Simulation summary

Ba2CoZnO2S2 (P3m1, #156), (0001) plane strained biaxially by +1.2% by HSEsol → largest spin moment on one atom 2.590 μB
TiAu2Al(110) surface (P4/mmm, #123), 8.6-Å-thick slab by r2SCAN+rVV10 → largest spin moment on one atom 1.291 μB